Simulation summary

formula; space group; method; energy above hull [meV/atom]; cohesive energy [eV/atom]; density [g/cm³]; formation energy with spin-orbit coupling [eV/atom]
CaIrO4; P21; r2SCAN; 55; 5.02; 6.71; -1.611